{"compound": "PuPbK2Te4", "space_group": "P2/m, no. 10", "method": "r²SCAN+rVV10", "magnetic moment per atom [μB/atom]": 0.0}
{"compound": "Pt5NiFe6", "space_group": "Immm, no. 71", "method": "r2SCAN", "magnetic moment per atom [μB/atom]": 1.8}
{"compound": "Fe16MnTi7Si8", "space_group": "R3m, no. 160", "method": "r2SCAN", "magnetic moment per atom [μB/atom]": 0.1}
{"compound": "Ag3AlF6", "space_group": "C2/m", "method": "r²SCAN+rVV10", "magnetic moment per atom [μB/atom]": 0.0}
{"compound": "Mn3YCa2O9", "space_group": "Pnma, no. 62", "method": "r²SCAN+U", "magnetic moment per atom [μB/atom]": 0.7}
{"compound": "MnMo7", "space_group": "R-3m, no. 166", "method": "r2SCAN", "magnetic moment per atom [μB/atom]": 0.0}
{"compound": "TiCr2S6", "space_group": "C2/m", "method": "r²SCAN+SOC", "magnetic moment per atom [μB/atom]": 0.5}
{"compound": "BaNiC2O6", "space_group": "R-3m, no. 166", "method": "r²SCAN+U", "magnetic moment per atom [μB/atom]": 0.0}
{"compound": "PbNi6Y12", "space_group": "Im-3, no. 204", "method": "r2SCAN", "magnetic moment per atom [μB/atom]": 0.1}
{"compound": "Hf2CoLaN4", "space_group": "Cmcm, no. 63", "method": "r2SCAN", "magnetic moment per atom [μB/atom]": 0.3}
{"compound": "Zn2RhO4", "space_group": "P4122", "method": "r2SCAN", "magnetic moment per atom [μB/atom]": 0.1}
{"compound": "BiCeTl2Se4", "space_group": "P2/m, no. 10", "method": "r²SCAN+rVV10", "magnetic moment per atom [μB/atom]": 0.1}
{"compound": "Au4V", "space_group": "C2/m, no. 12", "measured": "Au4V (I4/m): saturation moment per atom = 0.2 μB (approximate, one of several experimental values)", "method": "AM05", "magnetic moment per atom [μB/atom]": 0.0}
{"compound": "RhLi2As", "space_group": "F-43m, no. 216", "method": "PBEsol", "magnetic moment per atom [μB/atom]": 0.0}
{"compound": "pyrophanite (TiMnO3)", "method": "RPBE", "remark": "in its own antiferromagnetic order", "magnetic moment per atom [μB/atom]": 0.0}
{"compound": "GaMn", "space_group": "I4/mmm, no. 139", "method": "r2SCAN", "magnetic moment per atom [μB/atom]": 0.0}
{"compound": "L12 Rh3Th", "method": "r2SCAN", "magnetic moment per atom [μB/atom]": 0.0}
{"compound": "FeGeAl", "space_group": "I4mm, no. 107", "method": "MGGAC", "magnetic moment per atom [μB/atom]": 0.3}
{"compound": "La2Si3O9", "space_group": "P6_3/m, no. 176", "method": "r²SCAN0", "magnetic moment per atom [μB/atom]": 0.0}
{"compound": "In2ScY", "space_group": "Fm-3m, no. 225", "method": "r2SCAN", "magnetic moment per atom [μB/atom]": 0.0}
{"compound": "Na6MnF8", "space_group": "Fm-3m", "method": "r²SCAN+U", "magnetic moment per atom [μB/atom]": 0.3}
{"compound": "KGd2AgS4", "space_group": "Cmcm", "method": "r2SCAN", "magnetic moment per atom [μB/atom]": 0.0}
{"compound": "FeNaRbBr4", "space_group": "P2_1, no. 4", "method": "r²SCAN+U+rVV10", "magnetic moment per atom [μB/atom]": 0.0}
{"compound": "CaCo4O8", "space_group": "C2/m", "method": "r²SCAN+U", "magnetic moment per atom [μB/atom]": 0.0}